DFT results

CuGaI2Br2 (space group P1, triclinic)
functional: r2SCAN+rVV10
hole mass (at 5° from c): 1.8 m_e
hole mass (at 10° from [1−10]): 3.3 m_e
hole mass (at 17° from [111]): 6.3 m_e

ZnCoCl4 (space group C222_1, orthorhombic)
functional: r2SCAN+U+rVV10
hole mass (along a): 4.8 m_e
hole mass (along b): 5.8 m_e
hole mass (along c): 9.4 m_e